Formula  Symmetry  Case  Method  Outer atoms move out from slab middle (Ca) [Å]  Outer atoms move out from slab middle (S) [Å]  Outer atoms move out from slab middle (Cu) [Å]
(001) CuYCaSe<sub>2</sub>S surface  Cmcm  top layer half a layer of CaCuS, then Se  DFT-r2SCAN  -0.70  -0.02  -0.30